First-principles data

Task: estimate the DFT-PBEsol result for Li4Co3OF8 [Cm] (remark: another spin order may be lower).
Answer: total magnetic moment 9.00 μB per formula unit

Task: estimate the DFT-r2SCAN result for BaZrSe3 [Pnma].
Answer: total magnetic moment 0.00 μB/formula unit

Task: estimate the r²SCAN+rVV10 result for Sr3Ge2O7 [I4/mmm].
Answer: magnetic moment per formula unit 0.00 μB

Task: estimate the DFT-r2SCAN result for orthorhombic FeCo3Pt2 [Cmmm, orthorhombic].
Answer: magnetic moment per formula unit 9.71 μB

Task: estimate the DFT-HSE06 result for monoclinic LuAgI4 [P2/c, monoclinic].
Answer: total magnetic moment 0.00 μB/formula unit

Q: What does DFT-r2SCAN give for K2Bi2Ni2O7 [P-3m1]?
A: The total magnetic moment per formula unit is 0.00 Bohr magnetons.

Task: estimate the r²SCAN+rVV10 result for hexagonal In2V2Te5 [P-6m2, hexagonal] (remark: the magnetic order is undecided).
Answer: total magnetic moment 4.26 μB per formula unit

Task: estimate the r²SCAN+rVV10 result for hexagonal Sb2Te [P-3m1, trigonal].
Answer: magnetic moment per formula unit 0.00 μB

Task: estimate the DFT-r2SCAN result for TiMo2In [P4mm].
Answer: total magnetic moment per formula unit 0.00 μB

Task: estimate the DFT-r2SCAN result for rhombohedral Cu3Pt3S8 [R-3m, rhombohedral].
Answer: total magnetic moment per formula unit 0.00 μB

Task: estimate the r²SCAN+rVV10 result for trigonal ZnGaIO6 [P321, trigonal].
Answer: magnetic moment 0.00 μB per formula unit

Task: estimate the DFT-HSE06 result for tetragonal MnIr2Al [P4/mmm, tetragonal] (remark: other calculations of this phase find no net moment).
Answer: total spin moment 4.26 μB/formula unit